Heusler FeCo2In; DFT-PBEsol; net moment m per formula unit 5.10 μB
Mg6MnO8 [Fm-3m]; DFT-r2SCAN; magnetic moment per formula unit 0.00 μB
Ba15Lu15ScIr4O45 [P1]; DFT-r2SCAN; magnetic moment per formula unit 0.00 μB
CrCu5 [Cm]; BEEF-vdW; total magnetic moment 0.00 μB per formula unit